Simulation summary

Formula, Symmetry, Method, Result
BaRhPdSn2, P4/nmm, r2SCAN, mean Bader basin volume (Ba) 25.7 Å³; mean Bader basin volume (Rh) 22.7 Å³; mean Bader basin volume (Pd) 24.3 Å³; mean Bader basin volume (Sn) 23.4 Å³
BaSr2Zn, P4mm, r2SCAN, mean Bader basin volume (Ba) 39.3 Å³; mean Bader basin volume (Sr) 45.7 Å³; mean Bader basin volume (Zn) 46.7 Å³
Ca2CuAl, Amm2, r2SCAN, mean Bader basin volume (Ca) 17.1 Å³; mean Bader basin volume (Cu) 37.9 Å³; mean Bader basin volume (Al) 33.5 Å³
ι-Ce7O12, -, r²SCAN+U, mean Bader basin volume (Ce) 17.1 Å³; mean Bader basin volume (O) 14.8 Å³
Hf8Pd3Cu, P4/mmm, r2SCAN, mean Bader basin volume (Hf) 17.4 Å³; mean Bader basin volume (Pd) 22.2 Å³; mean Bader basin volume (Cu) 19.0 Å³
Y3CoRh, P21/m, r2SCAN, mean Bader basin volume (Y) 18.4 Å³; mean Bader basin volume (Co) 23.7 Å³; mean Bader basin volume (Rh) 37.2 Å³
Sr4Bi4Mn2Nb4O23, C2/m, r²SCAN+U, mean Bader basin volume (Sr) 15.5 Å³; mean Bader basin volume (Bi) 19.1 Å³; mean Bader basin volume (Mn) 9.5 Å³; mean Bader basin volume (Nb) 8.9 Å³; mean Bader basin volume (O) 13.2 Å³
ScPd2Si3, C2/m, r2SCAN, mean Bader basin volume (Sc) 11.7 Å³; mean Bader basin volume (Pd) 20.2 Å³; mean Bader basin volume (Si) 15.3 Å³
TaWMn4, P-3m1, r2SCAN, mean Bader basin volume (Ta) 15.7 Å³; mean Bader basin volume (W) 17.9 Å³; mean Bader basin volume (Mn) 12.3 Å³
La2YRh9, R-3m, r2SCAN, mean Bader basin volume (La) 19.7 Å³; mean Bader basin volume (Y) 15.0 Å³; mean Bader basin volume (Rh) 17.7 Å³
CuZn2F8, C2/m, r2SCAN, mean Bader basin volume (Cu) 6.7 Å³; mean Bader basin volume (Zn) 8.2 Å³; mean Bader basin volume (F) 12.5 Å³
ScPSe2S2, P-1, r²SCAN+rVV10, mean Bader basin volume (Sc) 10.9 Å³; mean Bader basin volume (P) 12.0 Å³; mean Bader basin volume (Se) 30.3 Å³; mean Bader basin volume (S) 27.8 Å³
In2VF6, P2_1/c, r²SCAN+U, mean Bader basin volume (In) 23.9 Å³; mean Bader basin volume (V) 7.8 Å³; mean Bader basin volume (F) 15.1 Å³
Rb3Pb2USe6, C2/m, r²SCAN+rVV10, mean Bader basin volume (Rb) 28.9 Å³; mean Bader basin volume (Pb) 26.5 Å³; mean Bader basin volume (U) 20.1 Å³; mean Bader basin volume (Se) 37.6 Å³
MgSiAsP, Cc, r2SCAN, mean Bader basin volume (Mg) 7.0 Å³; mean Bader basin volume (Si) 10.9 Å³; mean Bader basin volume (As) 35.8 Å³; mean Bader basin volume (P) 34.6 Å³
CsCl-type strontium telluride, -, r²SCAN+rVV10, mean Bader basin volume (Sr) 20.7 Å³; mean Bader basin volume (Te) 45.8 Å³
LiPuH2Cl8, P-1, r²SCAN+rVV10, mean Bader basin volume (Li) 3.6 Å³; mean Bader basin volume (Pu) 16.5 Å³; mean Bader basin volume (H) 4.1 Å³; mean Bader basin volume (Cl) 31.1 Å³
Na3Li2ReO6, C2/m, r2SCAN, mean Bader basin volume (Na) 7.5 Å³; mean Bader basin volume (Li) 3.0 Å³; mean Bader basin volume (Re) 8.6 Å³; mean Bader basin volume (O) 14.5 Å³
FrVOF3, Pbam, r²SCAN+U, mean Bader basin volume (Fr) 37.9 Å³; mean Bader basin volume (V) 7.2 Å³; mean Bader basin volume (O) 18.2 Å³; mean Bader basin volume (F) 14.4 Å³
LuCuGa2, Cmcm, r2SCAN, mean Bader basin volume (Lu) 14.9 Å³; mean Bader basin volume (Cu) 15.8 Å³; mean Bader basin volume (Ga) 18.2 Å³
Eu3AsSe2, Immm, r²SCAN+rVV10, mean Bader basin volume (Eu) 20.0 Å³; mean Bader basin volume (As) 36.8 Å³; mean Bader basin volume (Se) 34.9 Å³
La4Au9Al13, P-6m2, r2SCAN, mean Bader basin volume (La) 22.2 Å³; mean Bader basin volume (Au) 33.3 Å³; mean Bader basin volume (Al) 9.3 Å³
La4Zr3O12, P-1, r2SCAN, mean Bader basin volume (La) 18.4 Å³; mean Bader basin volume (Zr) 10.7 Å³; mean Bader basin volume (O) 14.6 Å³
Pb2CrF7, P2_1/c, r²SCAN+U, mean Bader basin volume (Pb) 20.8 Å³; mean Bader basin volume (Cr) 7.5 Å³; mean Bader basin volume (F) 13.8 Å³
V4Zn2CN, P-3m1, r2SCAN, mean Bader basin volume (V) 9.9 Å³; mean Bader basin volume (Zn) 17.0 Å³; mean Bader basin volume (C) 10.4 Å³; mean Bader basin volume (N) 9.6 Å³
WIr2, Pnma, r2SCAN, mean Bader basin volume (W) 12.4 Å³; mean Bader basin volume (Ir) 15.8 Å³
La6GeS5, C2/m, r²SCAN+rVV10, mean Bader basin volume (La) 22.8 Å³; mean Bader basin volume (Ge) 34.2 Å³; mean Bader basin volume (S) 28.7 Å³
Ge2Nb2O7, P2_1, r2SCAN, mean Bader basin volume (Ge) 16.9 Å³; mean Bader basin volume (Nb) 9.5 Å³; mean Bader basin volume (O) 14.0 Å³
Fe2NiRh, Cmmm, r2SCAN, mean Bader basin volume (Fe) 10.7 Å³; mean Bader basin volume (Ni) 12.5 Å³; mean Bader basin volume (Rh) 16.1 Å³
CuSc6I10, P-1, r²SCAN+rVV10, mean Bader basin volume (Cu) 30.7 Å³; mean Bader basin volume (Sc) 12.4 Å³; mean Bader basin volume (I) 43.6 Å³
YBi2O4Br, P4/mmm, r2SCAN, mean Bader basin volume (Y) 12.1 Å³; mean Bader basin volume (Bi) 20.2 Å³; mean Bader basin volume (O) 13.5 Å³; mean Bader basin volume (Br) 32.9 Å³
Tl2RhF8, C2/m, r2SCAN, mean Bader basin volume (Tl) 16.4 Å³; mean Bader basin volume (Rh) 11.8 Å³; mean Bader basin volume (F) 13.4 Å³